DFT results

| crystal | space group | system | method | result |
|---|---|---|---|---|
| Zn2VN3 | Cmc2_1, orthorhombic | C_N, site 4a at 0 0.35 0.85, in equilibrium with the phases into which the crystal would decompose | r2SCAN with HSE06 band edges | charge-state +2 formation energy (EF at the VB maximum) 1.87 eV; charge-state 0 formation energy (EF at the VB maximum) 3.13 eV; charge-state -1 formation energy (EF at the VB maximum) 4.07 eV |
| rhombohedral perovskite lanthanum aluminate | - | Mg_La, in the growth that favours it most | r2SCAN with HSE06 band edges | charge-state +1 formation energy (EF at the VB maximum) 2.74 eV; charge-state 0 formation energy (EF at the VB maximum) 3.12 eV; charge-state -1 formation energy (EF at the VB maximum) 3.91 eV |